Simulation summary

Q: What does r2SCAN+rVV10 give for barium titanium selenide (space group Cmc2₁)?
A: The unit-cell volume is 516.2 Å³ and the number of formula units Z is 4.

Task: estimate the r2SCAN+rVV10 result for Cr2SnTe5 (space group R-3m).
Answer: unit-cell volume (hexagonal axes, 48 atoms) 1329 Å³

Q: What does PBEsol+U give for PbP₂O₆ (space group C2/m)?
A: The unit-cell volume is 259.8 Å³ and the number of atoms in the cell is 18.

Q: What does rVV10 give for CoSCl (space group C2/m)?
A: The unit-cell volume is 214.4 Å³, the number of atoms in the cell is 12 and the volume per atom is 17.86 Å³.

Task: estimate the PBEsol result for hexagonal delafossite copper scandium oxide.
Answer: unit-cell volume 100.6 Å³ and number of atoms in the cell 8

Q: What does LDA give for Hf₆CoGa₂ (space group P6̄2m)?
A: The unit-cell volume is 162.7 Å³ and the number of atoms in the cell is 9.

Q: What does r2SCAN+D4 give for thulium orthoferrite (space group Pnma)?
A: The unit-cell volume is 216.2 Å³ and the number of formula units Z is 4.

Q: What does PBEsol give for Ag₂CeYSe₄ (space group C2/m)?
A: The unit-cell volume is 375.3 Å³, the number of atoms in the cell is 16 and the volume per atom is 23.46 Å³.

Task: estimate the r2SCAN result for Nb2RuIrO8 (space group Imm2).
Answer: unit-cell volume 271.4 Å³ and number of formula units Z 2

Q: What does MS1 give for K₂NaAuF₆ (space group Fm3̄m)?
A: The unit-cell volume (40 atoms) is 645.0 Å³.

Q: What does r2SCAN give for YSiGeNbO8 (space group I-4m2)?
A: The unit-cell volume (Z = 2) is 275.6 Å³.

Task: estimate the r2SCAN result for YMn₄Cu₄Al₄ (space group I4/mmm).
Answer: unit-cell volume 390.0 Å³ and number of formula units Z 2